Calculated properties

crystal & space group & theory & result \\
\hline
FePdPt4P & P4/mmm, No. 123 & r²SCAN & total magnetic moment per formula unit 0.00 μB \\
SrCaMnNbO6 & I-4m2 & r2SCAN+U & total magnetic moment 0.00 μB per formula unit \\